DFT results

[MACE-MPA-0 (machine-learned potential)] SrCaPb2S6 (I-42m): conventional cell volume (20 atoms) = 562.6 Å³